Calculated properties

We ran rev-vdW-DF2 on AgBi(IO3)4 in Cc, no. 9 and found that its magnetic moment is 0.00 μB/formula unit.